Calculations on Cs2NaZnF6 [Fm-3m] with PBEsol yield a conventional cell volume of 654.2 Å³ and a number of atoms in the cell of 40.
Calculations on Zr2CdAu [P2_1/m] with PBEsol yield a conventional cell volume of 323.4 Å³ and a number of atoms in the cell of 16.
With r²SCAN+rVV10, we obtain for Ba2LuInSe5 [Cmc2_1] a unit cell volume (Z = 4) of 1054 Å³ and a volume per atom of 29.29 Å³.
Calculations on HP1-SiS2 [P21/c] with BEEF-vdW yield a unit cell volume (Z = 4) of 303.1 Å³ and a volume per atom of 25.26 Å³.
Calculations on HfNi2Cu [P4/mmm] with OFR2 yield a unit cell volume (4 atoms) of 52.44 Å³.
Calculations on TiHf2Nb3C3 [R3] with MACE-MPA-0 (machine-learned potential) yield a unit cell volume (hexagonal axes) of 397.8 Å³ and a number of formula units Z of 3.
With r²SCAN+rVV10, we obtain for Bi2ZrO5 [P2_1/c] a conventional cell volume (Z = 8) of 879.4 Å³.
With LDA, we obtain for silicon tetrafluoride (SiF4) [C2/c] a cell volume of 242.4 Å³ and a number of formula units Z of 4.
With LDA, we obtain for SrCaHf2O6 [I-42m] a unit cell volume of 254.7 Å³ and a number of formula units Z of 2.
Calculations on TaNbMoP3 [Amm2] with r2SCAN yield a unit cell volume of 184.7 Å³ and a number of atoms in the cell of 12.
With r2SCAN, we obtain for Mg31Pd2Zr15O64 [Pm] a volume of the conventional unit cell of 1440 Å³ and a number of formula units Z of 1.
Calculations on silver chloride (AgCl) [P6_3mc] with PBE yield a unit cell volume of 110.5 Å³ and a number of atoms in the cell of 4.
Calculations on Hf2PdC [Cmcm] with SevenNet-l3i5 (machine-learned potential) yield a unit cell volume of 250.2 Å³ and a number of formula units Z of 4.
With PET-OMAD-S (machine-learned potential), we obtain for layered perovskite strontium pyroniobate [Cmc2_1] a cell volume (44 atoms) of 603.2 Å³.
Calculations on Nb2RuC [P6_3/mmc] with MACE-MPA-0 (machine-learned potential) yield a volume of the conventional unit cell (Z = 2) of 112.9 Å³ and a volume per atom of 14.11 Å³.
With PET-OMat-S (machine-learned potential), we obtain for V2SiGe [Pmmm] a volume of the unit cell of 54.95 Å³ and a number of formula units Z of 1.
With SevenNet-l3i5 (machine-learned potential), we obtain for LiCu3 [I4/mmm] a volume of the unit cell (Z = 2) of 95.59 Å³.
With PBEsol, we obtain for Li2TiGeO5 [P4/nmm] a cell volume V of 193.0 Å³, a number of formula units Z of 2 and a volume per atom of 10.72 Å³.
With BEEF-vdW, we obtain for InAl3As3P [P3m1] a unit cell volume of 195.1 Å³ and a number of formula units Z of 1.
With r²SCAN+rVV10, we obtain for S [Pm-3m] a cell volume V of 16.80 Å³ and a number of atoms in the cell of 1.
With GFN1-xTB (tight binding), we obtain for Ge5Sn [P-62m] a unit cell volume of 304.3 Å³ and a number of atoms in the cell of 12.
With r2SCAN, we obtain for Mg5Al7O16 [P2/m] a conventional cell volume (28 atoms) of 269.4 Å³.
Calculations on CrNiAl2 [P4/mmm] with r2SCAN yield a unit-cell volume of 51.01 Å³, a number of atoms in the cell of 4 and a volume per atom of 12.75 Å³.
With PBEsol, we obtain for Sc3Ag2Al [P-3m1] a unit cell volume of 115.8 Å³ and a number of formula units Z of 1.